DFT results

LaIrGa intermetallic (P6_3/mmc); DFT (r2SCAN); hull distance 25 meV atom⁻¹; cohesive energy E_c 5.46 eV per atom; DOS at the Fermi level 0.65 per eV per atom; band-structure Sommerfeld coefficient γ_band 4.62 mJ/(mol K²); density 9.93 g/cm3; formation energy with SOC -0.820 eV per atom
Hf2PdCu intermetallic (P4/mmm); DFT (r2SCAN); hull distance 86 meV atom⁻¹; cohesive energy E_c 5.54 eV per atom; DOS at the Fermi level 0.91 per eV per atom; band-structure Sommerfeld coefficient γ_band 8.56 mJ/(mol K²); density 12.6 g/cm3; formation energy with SOC -0.359 eV per atom
Mn4Ir7Ge6 (manganese iridium germanide) (Im-3m); DFT (r2SCAN); hull distance 43 meV atom⁻¹; cohesive energy E_c 5.42 eV per atom; DOS at the Fermi level 0.32 per eV per atom; band-structure Sommerfeld coefficient γ_band 12.8 mJ/(mol K²); density 12.8 g/cm3; formation energy with SOC -0.351 eV per atom
MgTa2Ru3 intermetallic (P4/mmm); DFT (r2SCAN); hull distance 0.0 meV atom⁻¹; cohesive energy E_c 6.56 eV per atom; DOS at the Fermi level 0.17 per eV per atom; band-structure Sommerfeld coefficient γ_band 2.40 mJ/(mol K²); density 12.23 g/cm3; formation energy with SOC -0.485 eV per atom
Nb6InSi (niobium indium silicide) (Pm-3); DFT (r2SCAN); hull distance 81 meV atom⁻¹; cohesive energy E_c 5.91 eV per atom; DOS at the Fermi level 1.30 per eV per atom; band-structure Sommerfeld coefficient γ_band 24.56 mJ/(mol K²); density 8.24 g/cm3
SrCaAu2Bi2 intermetallic (P-3m1); r²SCAN+rVV10; hull distance 36 meV atom⁻¹; cohesive energy E_c 3.59 eV per atom; DOS at the Fermi level 0.06 per eV per atom; band-structure Sommerfeld coefficient γ_band 0.90 mJ/(mol K²); density 9.35 g/cm3; formation energy with SOC -0.755 eV per atom
FeCo2Ni intermetallic (P4/mmm); DFT (r2SCAN); hull distance 66 meV atom⁻¹; cohesive energy E_c 4.75 eV per atom; DOS at the Fermi level 0.71 per eV per atom; band-structure Sommerfeld coefficient γ_band 6.72 mJ/(mol K²); density 8.81 g/cm3
Co3GaC (Pm-3m); DFT (r2SCAN); hull distance 101 meV atom⁻¹; cohesive energy E_c 4.90 eV per atom; DOS at the Fermi level 0.36 per eV per atom; band-structure Sommerfeld coefficient γ_band 4.30 mJ/(mol K²); density 8.29 g/cm3
ScZrNS (R3m); DFT (r2SCAN); hull distance 103 meV atom⁻¹; cohesive energy E_c 6.31 eV per atom; DOS at the Fermi level 0.15 per eV per atom; band-structure Sommerfeld coefficient γ_band 1.44 mJ/(mol K²); density 5.14 g/cm3
Y2VCo16 (R3m); DFT (r2SCAN); hull distance 10 meV atom⁻¹; cohesive energy E_c 4.73 eV per atom; DOS at the Fermi level 0.91 per eV per atom; band-structure Sommerfeld coefficient γ_band 40.9 mJ/(mol K²); density 8.06 g/cm3
Ca2CuPdN2 (Pmmm); DFT (r2SCAN); hull distance 32 meV atom⁻¹; cohesive energy E_c 4.26 eV per atom; DOS at the Fermi level 0.33 per eV per atom; band-structure Sommerfeld coefficient γ_band 4.68 mJ/(mol K²); density 4.85 g/cm3
InGa2Ge (R-3m); DFT (r2SCAN); hull distance 125 meV atom⁻¹; cohesive energy E_c 2.86 eV per atom; DOS at the Fermi level 0.43 per eV per atom; band-structure Sommerfeld coefficient γ_band 4.08 mJ/(mol K²); density 6.32 g/cm3